cubic Nb6InSi (Pm-3, #200); DFT-r2SCAN; electric field gradient V_zz at Nb: 10.6 ×10²¹ V/m²; quadrupole asymmetry parameter for niobium: 0.13; size of the Nb NMR quadrupolar coupling C_Q: 82.3 MHz; highest ν_NQR(Nb): 13.7 MHz; electric field gradient V_zz at In: 0.00 ×10²¹ V/m²; electric field gradient V_zz at Si: 0.00 ×10²¹ V/m²
monoclinic Ag4Zn5Al2 (P2/m, #10); DFT-r2SCAN; electric field gradient V_zz at Al: 1.22 ×10²¹ V/m²; quadrupole asymmetry parameter for aluminum: 0.68; size of the Al NMR quadrupolar coupling C_Q: 4.34 MHz; highest ν_NQR(Al): 1.21 MHz
tetragonal Sc5ZrAl4 (P4/mmm, #123); DFT-r2SCAN; electric field gradient V_zz at Zr: 3.13 ×10²¹ V/m²; quadrupole asymmetry parameter for zirconium: 0.00; size of the Zr NMR quadrupolar coupling C_Q: 13.3 MHz; highest ν_NQR(Zr): 3.99 MHz
monoclinic Sr2CdO2I2 (P21/c, #14); r²SCAN+rVV10; electric field gradient V_zz at O: 7.69 ×10²¹ V/m²; quadrupole asymmetry parameter for oxygen: 0.07; size of the O NMR quadrupolar coupling C_Q: 4.76 MHz; highest ν_NQR(O): 1.43 MHz; electric field gradient V_zz at I: -9.40 ×10²¹ V/m²; quadrupole asymmetry parameter for iodine: 0.80
rhombohedral Ag6NbF12 (R-3, #148); DFT-r2SCAN; electric field gradient V_zz at Ag: -5.27 ×10²¹ V/m²; quadrupole asymmetry parameter for silver: 0.87; electric field gradient V_zz at Nb: 0.94 ×10²¹ V/m²; quadrupole asymmetry parameter for niobium: 0.00; size of the Nb NMR quadrupolar coupling C_Q: 7.27 MHz; highest ν_NQR(Nb): 1.21 MHz
orthorhombic La2PdSi3 (Imm2, #44); DFT-r2SCAN; electric field gradient V_zz at Pd: 18.1 ×10²¹ V/m²; quadrupole asymmetry parameter for palladium: 0.09; size of the Pd NMR quadrupolar coupling C_Q: 290 MHz; highest ν_NQR(Pd): 86.7 MHz
tetragonal Ca2YPd2 (P4/mbm, #127); DFT-r2SCAN; electric field gradient V_zz at Ca: 1.58 ×10²¹ V/m²; quadrupole asymmetry parameter for calcium: 0.99; size of the Ca NMR quadrupolar coupling C_Q: 1.56 MHz; highest ν_NQR(Ca): 0.299 MHz; electric field gradient V_zz at Y: 5.11 ×10²¹ V/m²; quadrupole asymmetry parameter for yttrium: 0.00
tetragonal Cs2CaMgBi2 (P-4m2, #115); r²SCAN+rVV10; electric field gradient V_zz at Cs: -1.44 ×10²¹ V/m²; quadrupole asymmetry parameter for cesium: 0.13; size of the Cs NMR quadrupolar coupling C_Q: 0.119 MHz; highest ν_NQR(Cs): 0.026 MHz; electric field gradient V_zz at Ca: 0.83 ×10²¹ V/m²; quadrupole asymmetry parameter for calcium: 0.00
K3CePu3Se8 (R-3m); r²SCAN+rVV10; electric field gradient V_zz at K: -1.14 ×10²¹ V/m²; quadrupole asymmetry parameter for potassium: 0.32; size of the K NMR quadrupolar coupling C_Q: 1.66 MHz; highest ν_NQR(K): 0.845 MHz
orthorhombic RhAsS (Pca21, #29); DFT-r2SCAN; electric field gradient V_zz at S: 7.21 ×10²¹ V/m²; quadrupole asymmetry parameter for sulfur: 0.07; size of the S NMR quadrupolar coupling C_Q: 12.1 MHz; highest ν_NQR(S): 6.06 MHz
hexagonal Y3AuAl3Sn2 (P-62m, #189); DFT-r2SCAN; electric field gradient V_zz at Sn: -17.0 ×10²¹ V/m²; quadrupole asymmetry parameter for tin: 0.00
monoclinic Ba2GeTe5 (Cm, #8); r²SCAN+rVV10; electric field gradient V_zz at Ba: 2.52 ×10²¹ V/m²; quadrupole asymmetry parameter for barium: 0.74; size of the Ba NMR quadrupolar coupling C_Q: 14.4 MHz; highest ν_NQR(Ba): 7.81 MHz; electric field gradient V_zz at Ge: 7.61 ×10²¹ V/m²; quadrupole asymmetry parameter for germanium: 0.34
CsSnI3 (Pnma); r²SCAN+rVV10; electric field gradient V_zz at Cs: 2.19 ×10²¹ V/m²; quadrupole asymmetry parameter for cesium: 0.23; size of the Cs NMR quadrupolar coupling C_Q: 0.182 MHz; highest ν_NQR(Cs): 0.039 MHz; electric field gradient V_zz at Sn: 0.81 ×10²¹ V/m²; quadrupole asymmetry parameter for tin: 0.67
rhombohedral Li3CmTe3 (R-3, #148); r²SCAN+rVV10; electric field gradient V_zz at Li: -0.019 ×10²¹ V/m²; quadrupole asymmetry parameter for lithium: 0.44; size of the Li NMR quadrupolar coupling C_Q: 0.018 MHz; highest ν_NQR(Li): 0.009 MHz; electric field gradient V_zz at Te: -4.02 ×10²¹ V/m²; quadrupole asymmetry parameter for tellurium: 0.81
orthorhombic Sr2Pd2Ge (Fdd2, #43); DFT-r2SCAN; electric field gradient V_zz at Sr: -6.80 ×10²¹ V/m²; quadrupole asymmetry parameter for strontium: 0.74; size of the Sr NMR quadrupolar coupling C_Q: 50.2 MHz; highest ν_NQR(Sr): 7.97 MHz; electric field gradient V_zz at Pd: -13.0 ×10²¹ V/m²; quadrupole asymmetry parameter for palladium: 0.81
Sc3AsTe (P21/m); DFT-r2SCAN; electric field gradient V_zz at As: 4.72 ×10²¹ V/m²; quadrupole asymmetry parameter for arsenic: 0.28; size of the As NMR quadrupolar coupling C_Q: 35.5 MHz; highest ν_NQR(As): 18.0 MHz; electric field gradient V_zz at Te: 11.5 ×10²¹ V/m²; quadrupole asymmetry parameter for tellurium: 0.43